vdW-DF-cx predicts that CsMgP in P4/nmm has a volume of the unit cell of 168.8 Å³, a number of formula units Z of 2 and a volume per atom of 28.14 Å³.
PET-MAD-S 1.6 (machine-learned potential) gives NbNiPt in No. 15 a cell volume V (Z = 4) of 172.5 Å³ and a volume per atom of 14.38 Å³.
DFT (PBEsol) predicts that NaCl-type stannous selenide has a cell volume (8 atoms) of 211.3 Å³ and a volume per atom of 26.41 Å³.
SG4 gives RhCu5 in No. 123 a unit-cell volume (Z = 1) of 70.96 Å³.
MACE-MPA-0 (machine-learned potential) gives MoIr in R-3m a cell volume (hexagonal axes) of 90.04 Å³ and a number of formula units Z of 3.
r2SCAN meta-GGA predicts that La3Pb7 in Cmmm has a unit cell volume (20 atoms) of 617.0 Å³ and a volume per atom of 30.85 Å³.
HSE06+D3 predicts that Tl2ZnS4 in No. 227 has a cell volume (56 atoms) of 1228 Å³ and a volume per atom of 21.93 Å³.
r2SCAN meta-GGA gives NdIr2 in No. 227 a unit-cell volume (24 atoms) of 447.4 Å³.
r2SCAN meta-GGA predicts that IrNi3Ag6Al2 in No. 156 has a conventional cell volume (Z = 1) of 178.0 Å³ and a volume per atom of 14.83 Å³.
DFT (PBE) predicts that Cd2ZnN2 in I4/mmm has a unit cell volume (10 atoms) of 151.4 Å³ and a volume per atom of 15.14 Å³.
PBE+U predicts that Na2CoS2O6 in No. 12 has a unit cell volume (22 atoms) of 273.2 Å³.
DFT-LDA predicts that güggenite (MgCu2O3) has a cell volume V of 111.9 Å³ and a number of formula units Z of 2.
r2SCAN meta-GGA gives AuSb4 in No. 166 a unit cell volume (hexagonal axes, Z = 3) of 413.1 Å³.
r2SCAN meta-GGA predicts that Sc2SeS in No. 160 has a cell volume (hexagonal axes, 12 atoms) of 228.1 Å³.
r2SCAN+U+rVV10 predicts that Rb2CrCl3F in Immm has a cell volume of 347.5 Å³, a number of formula units Z of 2 and a volume per atom of 24.82 Å³.
r2SCAN+D3(BJ) gives AlTaSe3S in C2/m a cell volume V (24 atoms) of 538.9 Å³ and a volume per atom of 22.45 Å³.